Simulation summary

[rev-vdW-DF2] B2 ZrOs: volume of the conventional unit cell (2 atoms) = 35.15 Å³
[HSE06] TaRu3Al2 (P4/mmm): cell volume = 84.24 Å³, number of formula units Z = 1, volume per atom = 14.04 Å³
[vdW-DF-cx] CaCd3F8 (Pm-3m, cubic): unit cell volume (Z = 1) = 157.3 Å³
[MACE-MPA-0+D3(BJ) (machine-learned potential)] In7GaSe8 (Cm, monoclinic): unit cell volume = 941.4 Å³, number of formula units Z = 2
[GGA-PBEsol] ScTa3 (Fm-3m, cubic): conventional cell volume = 293.6 Å³, number of formula units Z = 4
[LDA] NaSc(SeO3)2 (Pnma, orthorhombic): conventional cell volume = 539.6 Å³, number of formula units Z = 4
[r²SCAN+D4] Er4C2O (R-3m, rhombohedral): unit cell volume (hexagonal axes, Z = 3) = 370.4 Å³
[LDA] GeSiP2 (P3m1): cell volume = 90.19 Å³, number of formula units Z = 1
[r²SCAN] zirconium disulfide (C2/m, monoclinic): unit-cell volume (18 atoms) = 417.7 Å³
[PET-OMAD-S (machine-learned potential)] Na3VTe4 (I-43m, cubic): unit-cell volume = 467.6 Å³, number of formula units Z = 2
[PBE+D3(BJ)] NiIn2Bi2 (I4mm): unit cell volume = 240.8 Å³, number of formula units Z = 2
[PET-OMat-S (machine-learned potential)] Mg2SiGeO6 (R3): unit cell volume (hexagonal axes) = 287.2 Å³, number of atoms in the cell = 30, volume per atom = 9.575 Å³
[r²SCAN] CaCdSi (P4/nmm): volume of the conventional unit cell (6 atoms) = 139.2 Å³
[vdW-DF-C09] Ba4Pt (Pm-3m, cubic): cell volume V (Z = 1) = 228.1 Å³
[r²SCAN] Ta7Ni18Pd3 (P2_1/m, monoclinic): cell volume = 701.1 Å³, number of atoms in the cell = 56
[r²SCAN] Li4InTaO6 (C2, monoclinic): volume of the conventional unit cell = 238.6 Å³, number of atoms in the cell = 24
[MACE-MPA-0 (machine-learned potential)] GePb2SiC3Sn (Pmm2): unit-cell volume (8 atoms) = 149.1 Å³, volume per atom = 18.64 Å³
[rSCAN] RbKNaSb (P6_3mc, hexagonal): conventional cell volume = 318.8 Å³, number of formula units Z = 2
[r²SCAN+D4] BiBrF8 (P2/c, monoclinic): unit cell volume = 324.0 Å³, number of atoms in the cell = 20
[r²SCAN+D3(BJ)] calcium iodide (R-3m, rhombohedral): cell volume (hexagonal axes, 18 atoms) = 730.9 Å³, volume per atom = 40.61 Å³
[r²SCAN+D3(BJ)-ATM+SOC] In4Al3Sb7 (R3m, rhombohedral): volume of the conventional unit cell (hexagonal axes) = 1354 Å³, number of atoms in the cell = 42
[EAM (force field)] Ag (C2/m): unit-cell volume (2 atoms) = 34.20 Å³, volume per atom = 17.10 Å³
[PET-OMat-S+D3(BJ) (machine-learned potential)] Na2CdCl2Br2 (I4/mmm, tetragonal): unit cell volume = 399.5 Å³, number of formula units Z = 2
[r²SCAN] Ba2GeTe2Se2 (P2_1/m, monoclinic): volume of the unit cell = 486.2 Å³, number of atoms in the cell = 14, volume per atom = 34.73 Å³
[LDA] B5P3As2 (R3m, rhombohedral): volume of the conventional unit cell (hexagonal axes) = 362.0 Å³, number of atoms in the cell = 30
[HSE12s] TiMo3 (Immm, orthorhombic): unit cell volume = 122.1 Å³, number of atoms in the cell = 8
[r²SCAN+rVV10] Li2ZnSe2 (P2/m, monoclinic): cell volume V = 187.8 Å³, number of formula units Z = 2
[r²SCAN] BaMg3In9 (C2/m, monoclinic): cell volume = 681.7 Å³, number of formula units Z = 2
[r²SCAN] scandium disilicide (Cmcm, orthorhombic): volume of the unit cell = 202.0 Å³, number of formula units Z = 4, volume per atom = 16.83 Å³
[r²SCAN+rVV10] calcium imide (R3m, rhombohedral): conventional cell volume (hexagonal axes, Z = 3) = 99.90 Å³
[r²SCAN] SmPd5Zn2 (I4/mmm): cell volume V (Z = 2) = 254.7 Å³
[r²SCAN] CaIrSi (P2_13, cubic): volume of the unit cell (Z = 4) = 252.6 Å³, volume per atom = 21.05 Å³